Q: What does r2SCAN+rVV10 give for Sr2ZnAs (Amm2)?
A: The states at the Fermi level is 0.31 per eV per atom.

Q: What does r2SCAN give for CuAu3ZnGa (P21/m)?
A: The states at the Fermi level is 0.24 per eV per atom.

Q: What does r2SCAN give for ZrTi2Au6 (C2/m)?
A: The states at the Fermi level is 0.62 per eV per atom.

Q: What does r2SCAN give for GdYAl6 (P-6m2)?
A: The states at the Fermi level is 0.31 per eV per atom.